{"formula": "orthorhombic TiOBr", "sg": "Pmmn", "xc": "HSE06", "conventional cell volume (6 atoms) [Å³]": 126.0}
{"formula": "orthorhombic Eu(OCN)₂", "sg": "Fdd2", "xc": "r2SCAN+rVV10", "conventional cell volume (56 atoms) [Å³]": 773.9}
{"formula": "LaNiInRuO6", "sg": "P42", "xc": "r2SCAN+U", "conventional cell volume (40 atoms) [Å³]": 469.6}
{"formula": "tetragonal LiZn₂ScO₄", "sg": "I4̄2m", "xc": "MACE-MPA-0 (machine-learned potential)", "conventional cell volume (Z = 2) [Å³]": 199.1}
{"formula": "monoclinic RhZrTe₄", "sg": "P2/m", "xc": "r2SCAN+rVV10", "conventional cell volume (18 atoms) [Å³]": 506.0}
{"formula": "Cd3(BO3)2", "sg": "Pnnm", "xc": "r²SCAN", "conventional cell volume (Z = 2) [Å³]": 259.4}
{"formula": "Th2SiGe", "sg": "Pmc21", "xc": "PBEsol", "conventional cell volume [Å³]": 193.5, "number of formula units Z": 2, "volume per atom [Å³]": 24.19}
{"formula": "orthorhombic KAuCl₂", "sg": "Amm2", "xc": "revPBE", "conventional cell volume (8 atoms) [Å³]": 226.2, "volume per atom [Å³]": 28.27}
{"formula": "monoclinic Bi₂Te₂S", "sg": "C2/m", "xc": "rVV10", "conventional cell volume [Å³]": 328.1, "number of formula units Z": 2}
{"formula": "tetragonal SrFe₂Se₄", "sg": "I422", "xc": "r2SCAN+rVV10", "conventional cell volume [Å³]": 356.9, "number of atoms in the cell": 14}
{"formula": "orthorhombic Er₂Co₃Ga₄Al₅", "sg": "Cmcm", "xc": "PBE", "conventional cell volume (56 atoms) [Å³]": 873.0, "volume per atom [Å³]": 15.59}
{"formula": "orthorhombic ZrSn₃O₈", "sg": "Immm", "xc": "PET-OMAD-S (machine-learned potential)", "conventional cell volume [Å³]": 296.2, "number of atoms in the cell": 24}
{"formula": "Zr2Ti2GeSi", "sg": "P4mm", "xc": "vdW-DF-cx", "conventional cell volume [Å³]": 105.4, "number of formula units Z": 1}
{"formula": "tetragonal GeSi₃", "sg": "P4̄m2", "xc": "PET-OMAD-S (machine-learned potential)", "conventional cell volume [Å³]": 82.39, "number of formula units Z": 1, "volume per atom [Å³]": 20.60}
{"formula": "cubic La₆Cu₁₆Al₇", "sg": "Fm3̄m", "xc": "r²SCAN", "conventional cell volume (Z = 4) [Å³]": 2035}
{"formula": "Ge-III", "xc": "LDA", "conventional cell volume [Å³]": 242.2, "number of atoms in the cell": 12, "volume per atom [Å³]": 20.18}